Simulation summary

* beta-nickel oxalate: r2SCAN+U and HSE06 static ε_r 5.9
* RbUO3Cl in P2_1/m: r2SCAN static ε_r 10.1
* KInCl3 in R3: PBEsol static ε_r 10.0
* SrCaNCl in R-3m: PBEsol static ε_r 14.6
* Mg2ZnCdSe4 in Cm, +3% biaxial strain in the (010) plane: r2SCAN static ε_r 8.6
* sodium bromate (NaBrO3) in P2_13: r2SCAN static ε_r 5.8 [lab value: static permittivity = 5.7 (298 K, at 1 kHz, constant stress)]
* InSbO3 in R3m, under 4.5 GPa pressure: r2SCAN static ε_r 9.4
* Mg2ZnN2 in C2/m: r2SCAN static ε_r 11.2
* ZnSc2F8 in C2/m: r2SCAN static ε_r 8.8
* Ca3MgSe4 in Pm-3m: PBEsol (remark: doubtful) static ε_r 25.3
* Ca(SCN)2·2H2O in Pnma: r2SCAN and r2SCAN+rVV10 static ε_r 6.2
* Al4P3As in R3m, in the unit cell of Ga4P3As: PBEsol static ε_r 10.7
* CdZnS2 in I-42d: r2SCAN static ε_r 9.0
* ScSbF6 in C2/m, in the unit cell of InSbF6: PBEsol static ε_r 15.4
* ScInN2 in R-3m: PBEsol static ε_r 42.9
* Nd2NiMnO6 in P21/c: r2SCAN+U and HSE06 static ε_r 17.9
* BaZnP2O7 in P-1: revPBE+D3 static ε_r 9.8
* CuTa2F12 in P-1: r2SCAN+rVV10 and HSE06 static ε_r 5.6
* MgCdHgTe3 in C2221: PBEsol (remark: doubtful) static ε_r 13.7
* CoSnTa2O8 in P-42_1m: r2SCAN+U, with HSE06's ε∞ static ε_r 25.5
* Cs4Au6S5 in P31m: r2SCAN and r2SCAN+rVV10 static ε_r 6.8
* lead-tin yellow type I (Pb2SnO4) in P4_2/mbc: r2SCAN+rVV10 static ε_r 13.0
* Ti2N2O in I4/mmm: PBEsol (remark: doubtful) static ε_r 33.2
* ZnVF6 in P-1: r2SCAN+U and HSE06 static ε_r 8.3